cubic LaSe(100)/rhombohedral SnSb$_{2}$Te$_{4}$(0001) stack / r2SCAN+rVV10 / shortest nearest-neighbour distance across the interface: 3.24 Å / interface dipole Δ: -1.96 eV
Fm-3m Cu(100) on I41md TaP(001), fit 3 / r2SCAN+rVV10 / shortest nearest-neighbour distance across the interface: 2.47 Å / ΔΦ (Cu relative to TaP): 0.0977 eV